{"formula": "1T-TaS2", "case": "wavelength: 1550, thickness: 10", "xc": "r²SCAN", "b*": 21, "chroma √(a*² + b*²)": 21, "solar absorptance of a flat surface [%]": 55, "light transmittance τv of a layer of thickness 10 nm under daylight illumination [%]": 58, "width of the photon-energy interval showing hyperbolic behaviour [eV]": 0.40, "reflectance difference between polarizations at 1550 nm [points]": 77}
{"formula": "ScMoC2", "sg": "Pmmn", "case": "wavelength: 633, thickness: 10", "xc": "r²SCAN", "b*": -1, "chroma √(a*² + b*²)": 2, "solar absorptance of a flat surface [%]": 54, "light transmittance τv of a layer of thickness 10 nm under daylight illumination [%]": 30, "width of the photon-energy interval showing hyperbolic behaviour [eV]": 0.00, "reflectance difference between polarizations at 633 nm [points]": 5}